Compound & Space group & Functional & Unit cell volume (Z = 2) [Å³] \\
\hline
MgNiPt2 & I4/mmm & DFT-r2SCAN & 113.9 \\